First-principles data

| compound | symmetry | theory | volume [Å³ per atom] |
|---|---|---|---|
| Nb2Co3Pt2 | C2/m | r2SCAN | 13.9 |
| Pd11Ag24Po | Cm | r2SCAN | 16.8 |